Computed values

According to r2SCAN+rVV10, thallium fluoride (Pbcm) has a b-axis hole mass m_h,b of 1.5 m_0, a hole effective mass along a of 2.6 m_0 and a m_h* along c of 3.5 m_0.
At the r2SCAN+rVV10 level, CuNpO2(TeO3)2 (P-1) shows a hole mass 28° off [1−11] of 2.1 m_0, a hole mass 12° off [111] of 3.4 m_0 and a hole mass 8° off [10−1] of 5.5 m_0.
According to r2SCAN+rVV10, NaTlBa2Br6 (R3) has a hole effective mass in the ab plane of 14 m_0 and a m_h* along c of 5.0 m_0.
At the r²SCAN level, Ba5Ga6F2 (P-3c1) shows a hole effective mass in the ab plane of 0.73 m_0 and a m_h* along c of 1.2 m_0.
At the r2SCAN+rVV10 level, KSeH (P21/m) shows a hole mass 17° off [10−1] of 1.2 m_0 and an effective mass of holes in the plane normal to that direction of 1.7 m_0.
At the r2SCAN+rVV10 level, cesium tetrabromocuprate (P4/mmm) shows a hole effective mass in the ab plane of 4.2 m_0.
At the r2SCAN+U level, FePO4·2H2O (P21/c) shows a hole effective mass m_h* at 8° from [100] of 3.1 m_0, a b-axis hole mass m_h,b of 8.7 m_0 and an effective mass of holes at 8° to the ab-plane normal of 9.2 m_0.
At the r2SCAN+rVV10 level, potassium tetrabromoplatinate(II) (P4/mmm) shows a hole effective mass in the ab plane of 8.3 m_0 and a m_h* along c of 1.9 m_0.
At the r2SCAN+rVV10 level, FeZr6Cl14 (Cmce) shows a m_h* along c of 2.1 m_0, a hole effective mass along a of 2.9 m_0 and a b-axis hole mass m_h,b of 3.4 m_0.
At the r²SCAN level, pseudo-scheelite cesium perrhenate shows a b-axis hole mass m_h,b of 9.9 m_0, a hole effective mass along a of 37 m_0 and a m_h* along c of 38 m_0.
According to r2SCAN+U, Pr2NiO4 (I4/mmm) has a hole effective mass in the ab plane of 0.66 m_0.
At the r2SCAN+rVV10 level, TlFeSe2 (C2/m) shows a b-axis hole mass m_h,b of 0.86 m_0, a hole effective mass along a of 1.1 m_0 and a m_h* (⊥ ab plane) of 2.6 m_0.
According to r2SCAN+rVV10, CuAuGa2Te4 (I-4) has a hole effective mass in the ab plane of 0.45 m_0 and a m_h* along c of 0.42 m_0.
At the r2SCAN+rVV10 level, CsK2CaBr5 (Immm) shows a b-axis hole mass m_h,b of 0.68 m_0 and a m_h* along c of 22 m_0.
At the r²SCAN level, Ba2BiV3O11 (P21/c) shows a b-axis hole mass m_h,b of 6.5 m_0 and a hole effective mass m_h* at 2° from [100] of 14 m_0.
At the r²SCAN level, CsK3Sb2O5 (Cm) shows a hole effective mass m_h* at 13° from [100] of 1.8 m_0, an effective mass of holes at 13° to the ab-plane normal of 4.4 m_0 and a b-axis hole mass m_h,b of 15 m_0.
According to r2SCAN+rVV10, K4Na2BiP (P-6m2) has a hole effective mass in the ab plane of 1.3 m_0.
At the r2SCAN+rVV10 level, Nd(NO3)(SO4)·3H2O (P21/m) shows a b-axis hole mass m_h,b of 3.7 m_0, a hole mass 17° off [10−1] of 16 m_0 and a hole mass 4° off [101] of 46 m_0.
According to r2SCAN+U+rVV10, Cs2CrI2Cl2 (Cmce) has a m_h* along c of 1.8 m_0, a b-axis hole mass m_h,b of 1.8 m_0 and a hole effective mass along a of 20 m_0.
According to r²SCAN, tetragonal barium carbide (I4/mmm) has a hole effective mass in the ab plane of 17 m_0 and a m_h* along c of 0.54 m_0.
At the r2SCAN+U level, Tl2CdCoF6 (R-3m) shows a hole effective mass in the ab plane of 37 m_0.
According to r2SCAN+rVV10, K2MgZr2S6 (C2/m) has a b-axis hole mass m_h,b of 0.51 m_0, a hole effective mass along a of 0.59 m_0 and a m_h* (⊥ ab plane) of 20 m_0.
At the r2SCAN+rVV10 level, TlSrCl3 (Cmcm) shows a m_h* along c of 1.3 m_0, a hole effective mass along a of 1.6 m_0 and a b-axis hole mass m_h,b of 2.5 m_0.
According to r2SCAN+rVV10, Bi4MnSe7 (Cm) has a hole effective mass m_h* at 7° from [100] of 0.94 m_0, a b-axis hole mass m_h,b of 1.1 m_0 and an effective mass of holes at 7° to the ab-plane normal of 2.8 m_0.
At the r2SCAN+rVV10 level, C13H11ClN2O2 (P-1) shows a hole effective mass m_h* at 5° from [100] of 0.95 m_0, a hole mass 29° off [01−1] of 4.0 m_0 and a hole mass 10° off [1−1−1] of 36 m_0.
At the r²SCAN level, ZrAs2O7 (Pnnm) shows a m_h* along c of 1.6 m_0, a b-axis hole mass m_h,b of 4.9 m_0 and a hole effective mass along a of 8.5 m_0.
At the r2SCAN+rVV10 level, SnNbI6 (C2/m) shows a b-axis hole mass m_h,b of 7.9 m_0, a m_h* along [10−1] of 9.4 m_0 and a hole mass 4° off [101] of 15 m_0.
According to r2SCAN+rVV10, Hg2(H4TeO6)(H6TeO6)·2H2O (P-1) has a hole effective mass m_h* at 14° from the (100) normal of 1.2 m_0, a hole band mass in a direction inclined at 7° to [001] of 4.0 m_0 and a hole effective mass at 11° from the normal to the ac plane of 7.3 m_0.
At the r2SCAN+U level, barium manganese tantalate (P-3m1) shows a hole effective mass in the ab plane of 2.0 m_0 and a m_h* along c of 2.1 m_0.
At the r2SCAN+rVV10 level, C10H6O2S2 (P21/c) shows a b-axis hole mass m_h,b of 1.6 m_0, an effective mass of holes at 7° to the ab-plane normal of 7.3 m_0 and a hole effective mass m_h* at 7° from [100] of 21 m_0.
According to r²SCAN, TlSH (Cmcm) has a m_h* along c of 0.21 m_0, a hole effective mass along a of 0.36 m_0 and a b-axis hole mass m_h,b of 0.89 m_0.
According to r2SCAN+rVV10, Sr4N2IBr (R-3m) has a hole effective mass in the ab plane of 8.9 m_0.